Computed values

formula, space group, theory, result
NaSiBO4, "P6_3, hexagonal", r2SCAN, Fröhlich coupling constant α for electrons 2.42; polaron binding energy for electrons 203 meV; polaron mass for electrons 0.85 m_e; Fröhlich polaron coupling constant for holes 5.67; average LO phonon energy 81 meV
Cd2SeS, P3m1, r²SCAN+rVV10 and r²SCAN, Fröhlich coupling constant α for electrons 0.459; polaron binding energy for electrons 14 meV; polaron mass for electrons 0.14 m_e; Fröhlich polaron coupling constant for holes 1.13; polaron binding energy Ep (holes) 36 meV; polaron effective mass mp* (holes) 1.2 m_e
BiSc2SbO8, "Cmmm, orthorhombic", r2SCAN, Fröhlich coupling constant α for electrons 1.18; polaron binding energy for electrons 87 meV; polaron mass for electrons 0.42 m_e; Fröhlich polaron coupling constant for holes 2.68; polaron binding energy Ep (holes) 204 meV; polaron effective mass mp* (holes) 3.1 m_e
Na2CdSnS4, "I-4, tetragonal", r²SCAN+rVV10 and r²SCAN, Fröhlich coupling constant α for electrons 1.21; polaron binding energy for electrons 40 meV; polaron mass for electrons 0.40 m_e; Fröhlich polaron coupling constant for holes 1.94; polaron binding energy Ep (holes) 66 meV; polaron effective mass mp* (holes) 1.2 m_e
huntite-type HoAl3(BO3)4, -, r2SCAN, Fröhlich coupling constant α for electrons 5.74; average LO phonon energy 69 meV
CaBi4O9, "P2/c, monoclinic", r2SCAN, Fröhlich coupling constant α for electrons 2.65; polaron binding energy for electrons 129 meV; polaron mass for electrons 2.3 m_e; Fröhlich polaron coupling constant for holes 3.55; polaron binding energy Ep (holes) 175 meV; polaron effective mass mp* (holes) 5.3 m_e
monoclinic ScOF, -, r2SCAN, Fröhlich coupling constant α for electrons 4.81; polaron binding energy for electrons 404 meV; Fröhlich polaron coupling constant for holes 4.44; polaron binding energy Ep (holes) 368 meV; average LO phonon energy 78 meV
NaSrBO3, "P2_1/c, monoclinic", r2SCAN, Fröhlich coupling constant α for electrons 3.14; polaron binding energy for electrons 170 meV; polaron mass for electrons 1.1 m_e; average LO phonon energy 51 meV
β-CdUO4, -, r2SCAN, Fröhlich coupling constant α for electrons 6.58; Fröhlich polaron coupling constant for holes 4.10; polaron binding energy Ep (holes) 270 meV; polaron effective mass mp* (holes) 10 m_e; average LO phonon energy 63 meV
Cs3(NH3)4F3, I-43d, r2SCAN, Fröhlich coupling constant α for electrons 4.27; polaron binding energy for electrons 130 meV; polaron mass for electrons 1.2 m_e; Fröhlich polaron coupling constant for holes 13.0; average LO phonon energy 29 meV
VRuAs, "F-43m, cubic", r2SCAN, Fröhlich coupling constant α for electrons 0.222; polaron binding energy for electrons 9.2 meV; polaron mass for electrons 0.53 m_e; Fröhlich polaron coupling constant for holes 0.269; polaron binding energy Ep (holes) 11 meV; polaron effective mass mp* (holes) 0.81 m_e
HfAuAl, "F-43m, cubic", r2SCAN, Fröhlich coupling constant α for electrons 0.141; polaron binding energy for electrons 3.3 meV; polaron mass for electrons 0.41 m_e; average LO phonon energy 23 meV
Sr3Ga2O6, I4/mmm, r2SCAN, Fröhlich coupling constant α for electrons 1.94; polaron binding energy for electrons 118 meV; polaron mass for electrons 0.58 m_e; average LO phonon energy 60 meV
C7H3N2NaO6, P3121, r²SCAN+rVV10 and r²SCAN, Fröhlich coupling constant α for electrons 5.52; average LO phonon energy 43 meV
K2Au2SnS4, "P-1, triclinic", r²SCAN+rVV10 and r²SCAN, Fröhlich coupling constant α for electrons 2.01; polaron binding energy for electrons 35 meV; polaron mass for electrons 0.70 m_e; Fröhlich polaron coupling constant for holes 3.05; polaron binding energy Ep (holes) 56 meV; polaron effective mass mp* (holes) 2.4 m_e
Rb2(H3PO4)(SeO4), "Pc, monoclinic", r2SCAN, Fröhlich coupling constant α for electrons 4.17; polaron binding energy for electrons 209 meV; polaron mass for electrons 1.8 m_e; Fröhlich polaron coupling constant for holes 14.8; average LO phonon energy 47 meV